Simulation summary

| Compound | Symmetry | Case | Theory | Result |
|---|---|---|---|---|
| Sr3AsP | No. 14 | - | r2SCAN+rVV10 | As-site Vzz -2.60 ×10²¹ V/m²; asymmetry parameter η of the As EFG tensor 0.53; magnitude of the As quadrupole coupling constant 19.6 MHz; highest pure quadrupole resonance frequency of arsenic 10.2 MHz; P-site Vzz 2.34 ×10²¹ V/m²; asymmetry parameter η of the P EFG tensor 0.63 |
| K3OI | No. 221 | N atom occupying an O lattice site, in the growth that favours it most | r2SCAN+rVV10 with HSE06 band edges | charge-state +1 formation energy (EF at the VB maximum) 1.78 eV; charge-state 0 formation energy (EF at the VB maximum) 2.54 eV; charge-state -1 formation energy (EF at the VB maximum) 5.17 eV |